DFT results

Cu2SnSiO6 in No. 25 | HSE06 (remark: not the ground state) | lowest ω_opt(Γ) (< 0 if imaginary) 22.48 cm⁻¹
Rb3SrMn2F9 in No. 164 | r²SCAN+U | mean Mn spin moment together with the spin it induces in its surroundings 5 Bohr magnetons
Y12Cu6In in No. 204 | r2SCAN | bulk elastic modulus 59 GPa
tungsten dinitride in No. 181 | HSE06 | calculated minimum direct energy gap 1.80 eV | calculated band gap in the presence of spin-orbit coupling 1.60 eV | calculated direct band gap with SOC 1.71 eV